DFT results

At the r2SCAN level, the Cd_Cu + Cu_Cd antisite pair in Sr3Cu2Cd2As4 (space group P-3m1) (charge: 0) shows an antisite pair formation energy (nearby sites) of 0.62 eV. At the r2SCAN level, the Co_Fe + Fe_Co antisite pair in FeCo3 (space group Fm-3m) (charge: 0) shows an antisite pair formation energy (nearby sites) of -0.24 eV. At the r2SCAN level, the Eu_Rh + Rh_Eu antisite pair in EuRh2P2 (space group I4/mmm) (charge: 0) shows an antisite pair formation energy (nearby sites) of 4.66 eV. According to r2SCAN, Cu and Si on each other's sites in YCu2Si2 (space group I4/mmm) (charge: 0) has an antisite pair formation energy (nearby sites) of 1.55 eV. At the r²SCAN+U level, the Mo–V antisite pair in VMoO2 (space group Pc) (charge: 0) shows an antisite pair formation energy (nearby sites) of 1.15 eV. At the r2SCAN level, the Gd_Si + Si_Gd antisite pair in Gd2Si2O7 (space group P21/c) (charge: 0) (remark: ends as another defect, in which an exchanged atom lies far from the site that it was given) shows an antisite pair formation energy (nearby sites) of 4.79 eV. At the r2SCAN level, N and Si on each other's sites in β-Si3N4 (space group P63/m) (charge: 0) shows an antisite pair formation energy (nearby sites) of 10.79 eV. At the r2SCAN level, the Cr_W + W_Cr antisite pair in La3CrWO6S3 (space group P63/m) (charge: 0) shows an antisite pair formation energy (nearby sites) of 4.54 eV.